First-principles data

ordered YAgTe<sub>0.5</sub>Se<sub>1.5</sub> (Cm) | HSE06 + spin-orbit coupling | Seebeck coefficient S (undoped, DOS scattering, 900 K): 212 μV/K
Ba2WS5 (I4mm) | HSE06 + spin-orbit coupling | Seebeck coefficient S (undoped, DOS scattering, 600 K): 86 μV/K | Seebeck coefficient S (undoped, DOS scattering, 900 K): -9 μV/K
BaLaAgSe<sub>3</sub> (barium lanthanum silver selenide) (Cmcm) | r²SCAN + spin-orbit coupling | Seebeck coefficient S (undoped, DOS scattering, 900 K): -612 μV/K
BaAgScS3 (P21/m) | r²SCAN + spin-orbit coupling (remark: The undoped crystal's own electrons and holes change the coefficient by 10 μV/K or more up to 10¹⁸ per cm³ at 900 K, and the second set's often at heavier doping and lower temperature too. Those values hang on the gap, and on giving electrons and holes the same relaxation time. r2SCAN usually makes a gap too narrow. HSE06 gives these bands a gap of 1.66 eV) | Seebeck coefficient S (undoped, DOS scattering, 600 K): -589 μV/K | Seebeck coefficient S (undoped, DOS scattering, 900 K): -442 μV/K
YNbRh2Sb2 (Pmn21) | r²SCAN + spin-orbit coupling (remark: The undoped crystal's own electrons and holes change the coefficient by 10 μV/K or more up to 10¹⁸ per cm³ at 600 K and up to 10¹⁹ at 900 K, and the second set's often at heavier doping and lower temperature too. Those values hang on the gap, and on giving electrons and holes the same relaxation time. HSE06 gives these bands a gap of 1.07 eV) | Seebeck coefficient S (undoped, DOS scattering, 600 K): 5 μV/K | Seebeck coefficient S (undoped, DOS scattering, 900 K): -19 μV/K
tetragonal CsAuBr3 perovskite (I4/mmm, #139) | HSE06 + spin-orbit coupling | Seebeck coefficient S (undoped, DOS scattering, 600 K): 130 μV/K | Seebeck coefficient S (undoped, DOS scattering, 900 K): 33 μV/K
ZrPtGe (zirconium platinum germanide) (Pnma) | HSE06 + spin-orbit coupling | Seebeck coefficient S (undoped, DOS scattering, 300 K): -19 μV/K | Seebeck coefficient S (undoped, DOS scattering, 600 K): -31 μV/K | Seebeck coefficient S (undoped, DOS scattering, 900 K): -35 μV/K
hexagonal calcium hydride | HSE06 + spin-orbit coupling | Seebeck coefficient S (undoped, DOS scattering, 900 K): 721 μV/K
Sr<sub>2</sub>AgAuO<sub>4</sub> (strontium silver gold oxide) (C2/m) | r²SCAN + spin-orbit coupling | Seebeck coefficient S (undoped, DOS scattering, 900 K): -251 μV/K
beta-tungsten disilicide | HSE06 + spin-orbit coupling | Seebeck coefficient S (undoped, DOS scattering, 300 K): -136 μV/K | Seebeck coefficient S (undoped, DOS scattering, 600 K): 14 μV/K | Seebeck coefficient S (undoped, DOS scattering, 900 K): 80 μV/K
PbCdO<sub>3</sub> (lead cadmium oxide) (Pnma) | r²SCAN + spin-orbit coupling (remark: The undoped crystal's own electrons and holes change the coefficient by 10 μV/K or more up to 10¹⁹ per cm³ at 300 K, up to 10²⁰ at 600 K and up to 10²¹ at 900 K, and the second set's often at heavier doping and lower temperature too. Those values, of which some even have their sign reversed, hang on the gap, and on giving electrons and holes the same relaxation time. r2SCAN usually makes a gap too narrow) | Seebeck coefficient S (undoped, DOS scattering, 900 K): -65 μV/K
ZrSe2 (R-3m) | r²SCAN + spin-orbit coupling (remark: The undoped crystal's own electrons and holes change the coefficient by 10 μV/K or more up to 10¹⁹ per cm³ at 600 K and up to 10¹⁹ at 900 K, and the second set's often at heavier doping and lower temperature too. Those values, of which some even have their sign reversed, hang on the gap, and on giving electrons and holes the same relaxation time. r2SCAN usually makes a gap too narrow. HSE06 gives these bands a gap of 0.71 eV) | Seebeck coefficient S (undoped, DOS scattering, 300 K): 497 μV/K | Seebeck coefficient S (undoped, DOS scattering, 600 K): 184 μV/K | Seebeck coefficient S (undoped, DOS scattering, 900 K): 87 μV/K